First-principles data

- A15 GaNb3: DFT-r2SCAN principal EFG component V_zz at the Nb site 11.8 ×10²¹ V/m², EFG asymmetry parameter η at the Nb site 0.00, unsigned quadrupole coupling constant (QCC) of Nb 91.5 MHz, position of the highest-frequency peak in the niobium NQR spectrum 15.3 MHz, principal EFG component V_zz at the Ga site 0.00 ×10²¹ V/m²
- O4Rb2Ru (space group Pnma): DFT-r2SCAN principal EFG component V_zz at the Ru site 0.77 ×10²¹ V/m², EFG asymmetry parameter η at the Ru site 0.19, unsigned quadrupole coupling constant (QCC) of Ru 8.54 MHz, position of the highest-frequency peak in the ruthenium NQR spectrum 2.55 MHz
- BaAg2GeSe4 (space group I222): r2SCAN+rVV10 principal EFG component V_zz at the Ge site 1.27 ×10²¹ V/m², EFG asymmetry parameter η at the Ge site 0.07, unsigned quadrupole coupling constant (QCC) of Ge 6.00 MHz, position of the highest-frequency peak in the germanium NQR spectrum 1.00 MHz, principal EFG component V_zz at the Se site 29.2 ×10²¹ V/m², EFG asymmetry parameter η at the Se site 0.67
- Ag2Ba (space group P6/mmm): DFT-r2SCAN principal EFG component V_zz at the Ba site -0.32 ×10²¹ V/m², EFG asymmetry parameter η at the Ba site 0.00, unsigned quadrupole coupling constant (QCC) of Ba 1.83 MHz, position of the highest-frequency peak in the barium NQR spectrum 0.913 MHz, principal EFG component V_zz at the Ag site 8.61 ×10²¹ V/m², EFG asymmetry parameter η at the Ag site 0.00
- Br6CsCuTc (space group P312): r2SCAN+rVV10 principal EFG component V_zz at the Br site 28.3 ×10²¹ V/m², EFG asymmetry parameter η at the Br site 0.54, unsigned quadrupole coupling constant (QCC) of Br 211 MHz, position of the highest-frequency peak in the bromine NQR spectrum 111 MHz
- C19H20O (space group Cmc2_1): r2SCAN+rVV10 principal EFG component V_zz at the O site -17.8 ×10²¹ V/m², EFG asymmetry parameter η at the O site 0.37, unsigned quadrupole coupling constant (QCC) of O 11.0 MHz, position of the highest-frequency peak in the oxygen NQR spectrum 3.23 MHz
- Al2O5V (space group Cmcm): r2SCAN+U principal EFG component V_zz at the Al site -2.15 ×10²¹ V/m², EFG asymmetry parameter η at the Al site 0.98, unsigned quadrupole coupling constant (QCC) of Al 7.64 MHz, position of the highest-frequency peak in the aluminum NQR spectrum 2.03 MHz, principal EFG component V_zz at the V site 11.3 ×10²¹ V/m², EFG asymmetry parameter η at the V site 0.28
- MgO6PdTe (space group P-31c): DFT-r2SCAN principal EFG component V_zz at the O site -14.5 ×10²¹ V/m², EFG asymmetry parameter η at the O site 0.38, unsigned quadrupole coupling constant (QCC) of O 8.99 MHz, position of the highest-frequency peak in the oxygen NQR spectrum 2.62 MHz
- Sr6AgAl (space group I4/mmm): DFT-r2SCAN principal EFG component V_zz at the Ag site 1.22 ×10²¹ V/m², EFG asymmetry parameter η at the Ag site 0.00, principal EFG component V_zz at the Al site 0.40 ×10²¹ V/m², EFG asymmetry parameter η at the Al site 0.00, unsigned quadrupole coupling constant (QCC) of Al 1.41 MHz, position of the highest-frequency peak in the aluminum NQR spectrum 0.423 MHz
- Cr4O9V2 (space group P-3c1): r2SCAN+U principal EFG component V_zz at the V site 8.44 ×10²¹ V/m², EFG asymmetry parameter η at the V site 0.00, unsigned quadrupole coupling constant (QCC) of V 10.6 MHz, position of the highest-frequency peak in the vanadium NQR spectrum 2.27 MHz
- Cl7K2Nb3O5 (space group C2/c): DFT-r2SCAN principal EFG component V_zz at the K site 0.85 ×10²¹ V/m², EFG asymmetry parameter η at the K site 0.95, unsigned quadrupole coupling constant (QCC) of K 1.24 MHz, position of the highest-frequency peak in the potassium NQR spectrum 0.707 MHz
- Cl6RaRb4 (space group Cmcm): r2SCAN+rVV10 principal EFG component V_zz at the Ra site -18.5 ×10²¹ V/m², EFG asymmetry parameter η at the Ra site 0.51
- Mg2Rh4GaSn (space group P4/mmm): DFT-r2SCAN principal EFG component V_zz at the Rh site -1.22 ×10²¹ V/m², EFG asymmetry parameter η at the Rh site 0.59, principal EFG component V_zz at the Ga site -0.27 ×10²¹ V/m², EFG asymmetry parameter η at the Ga site 0.00, unsigned quadrupole coupling constant (QCC) of Ga 1.14 MHz, position of the highest-frequency peak in the gallium NQR spectrum 0.568 MHz
- MgCuZn (space group Imma): DFT-r2SCAN principal EFG component V_zz at the Mg site 0.18 ×10²¹ V/m², EFG asymmetry parameter η at the Mg site 0.30, unsigned quadrupole coupling constant (QCC) of Mg 0.872 MHz, position of the highest-frequency peak in the magnesium NQR spectrum 0.257 MHz, principal EFG component V_zz at the Cu site -3.28 ×10²¹ V/m², EFG asymmetry parameter η at the Cu site 0.16
- CaLaNiZn (space group Amm2): DFT-r2SCAN principal EFG component V_zz at the Ca site 1.18 ×10²¹ V/m², EFG asymmetry parameter η at the Ca site 0.20, unsigned quadrupole coupling constant (QCC) of Ca 1.16 MHz, position of the highest-frequency peak in the calcium NQR spectrum 0.248 MHz, principal EFG component V_zz at the La site 4.02 ×10²¹ V/m², EFG asymmetry parameter η at the La site 0.49
- BaRh4O8 (space group R-3m): DFT-r2SCAN principal EFG component V_zz at the Ba site -15.7 ×10²¹ V/m², EFG asymmetry parameter η at the Ba site 0.02, unsigned quadrupole coupling constant (QCC) of Ba 89.7 MHz, position of the highest-frequency peak in the barium NQR spectrum 44.8 MHz
- BiMoO4 (space group Cmcm): r2SCAN+U principal EFG component V_zz at the Bi site -34.2 ×10²¹ V/m², EFG asymmetry parameter η at the Bi site 0.36, unsigned quadrupole coupling constant (QCC) of Bi 349 MHz, position of the highest-frequency peak in the bismuth NQR spectrum 57.6 MHz
- Ba2Bi2SY2 (space group I4/mmm): r2SCAN+rVV10 principal EFG component V_zz at the Bi site -9.58 ×10²¹ V/m², EFG asymmetry parameter η at the Bi site 0.00, unsigned quadrupole coupling constant (QCC) of Bi 97.7 MHz, position of the highest-frequency peak in the bismuth NQR spectrum 16.3 MHz, principal EFG component V_zz at the S site 2.32 ×10²¹ V/m², EFG asymmetry parameter η at the S site 0.00
- SSeTe2Y4 (space group P2/m): r2SCAN+rVV10 principal EFG component V_zz at the Se site -2.13 ×10²¹ V/m², EFG asymmetry parameter η at the Se site 0.55, principal EFG component V_zz at the S site -0.61 ×10²¹ V/m², EFG asymmetry parameter η at the S site 0.20, unsigned quadrupole coupling constant (QCC) of S 1.02 MHz, position of the highest-frequency peak in the sulfur NQR spectrum 0.513 MHz
- NiPdZn2 (space group P4/mmm): DFT-r2SCAN principal EFG component V_zz at the Ni site 2.81 ×10²¹ V/m², EFG asymmetry parameter η at the Ni site 0.00, unsigned quadrupole coupling constant (QCC) of Ni 11.0 MHz, position of the highest-frequency peak in the nickel NQR spectrum 5.50 MHz, principal EFG component V_zz at the Pd site 5.15 ×10²¹ V/m², EFG asymmetry parameter η at the Pd site 0.00
- AlGa2In (space group P4/mmm): DFT-r2SCAN principal EFG component V_zz at the In site 5.15 ×10²¹ V/m², EFG asymmetry parameter η at the In site 0.00, unsigned quadrupole coupling constant (QCC) of In 96.1 MHz, position of the highest-frequency peak in the indium NQR spectrum 16.0 MHz, principal EFG component V_zz at the Ga site -0.47 ×10²¹ V/m², EFG asymmetry parameter η at the Ga site 0.00
- AuLa3Se7Si (space group P6_3): r2SCAN+rVV10 principal EFG component V_zz at the La site -6.91 ×10²¹ V/m², EFG asymmetry parameter η at the La site 0.79, unsigned quadrupole coupling constant (QCC) of La 34.4 MHz, position of the highest-frequency peak in the lanthanum NQR spectrum 6.88 MHz, principal EFG component V_zz at the Si site -0.77 ×10²¹ V/m², EFG asymmetry parameter η at the Si site 0.00
- PdPt2Te4 (space group C2/m): DFT-r2SCAN principal EFG component V_zz at the Pd site -4.05 ×10²¹ V/m², unsigned quadrupole coupling constant (QCC) of Pd 64.6 MHz, position of the highest-frequency peak in the palladium NQR spectrum 19.0 MHz
- CaAg2In3 (space group Immm): DFT-r2SCAN principal EFG component V_zz at the Ca site 1.38 ×10²¹ V/m², EFG asymmetry parameter η at the Ca site 0.03, unsigned quadrupole coupling constant (QCC) of Ca 1.36 MHz, position of the highest-frequency peak in the calcium NQR spectrum 0.292 MHz